## TiNi2Al in P63/mmc
r2SCAN results
electronic DOS in a window of about ±0.2 eV centered on the Fermi energy: 0.666 states/eV per atom

## YGa2Ge in No. 123
r2SCAN results
mean atomic volume: 19.4 Å³ per atom

## amorphous silicon-boron-nitrogen-hydrogen (23 at.% Si, 29 at.% B, 25 at.% N and 23 at.% H, 1.845 g/cm3)
r2SCAN+rVV10 results
remark: a learned potential made the glass
pressure P: 0.8 GPa

## La2NiTiO6 in No. 14
r2SCAN+U results
shear modulus of elasticity: 81.7 GPa
tensile modulus: 211 GPa
Poisson ratio: 0.29
mass density: 6.55 g cm⁻³
K: 167 GPa
universal elastic anisotropy (AU): 0.10

## TiCu5 (10-10) in No. 189
r2SCAN results
γ_surf: 1.91 J m-2

## La3TiBi5 in No. 193, dilute S dopant
r2SCAN+rVV10 results
remark: it replaces Bi; with a chemical potential of -0.22 eV for the replaced atom
ΔH_sol (elemental solute reference): -1.89 eV

## monoclinic hafnium oxide in No. 14, V_Hf–H_i
HSE06 results
remark: the host may rearrange around v_Hf–H_i(+1); shallow levels aren't counted
max. stable charge state: 1 e

## Na2SnS3 in No. 36
strained cells' levels (r2SCAN, without spin-orbit coupling) results
electron DP constant: 1.1 eV